Calculated properties

| compound | space group | system | method | median heat-carrier MFP [nm] | median v$_g$ (heat carriers) [km s⁻¹] | κ-weighted median phonon relaxation time [ps] |
|---|---|---|---|---|---|---|
| α-CoI2 | P-3m1 | at 300 K | r2SCAN+U+rVV10 | 13 | 1.6 | 6.3 |
| Ca$_2$FeN$_2$ | C2/m | 600 K | r²SCAN | 18 | 3.5 | 4.6 |